Calculated properties

According to HSE06 hybrid DFT, TcAs3 in Pnma, No. 62 has a total magnetic moment per formula unit of 0.00 μB.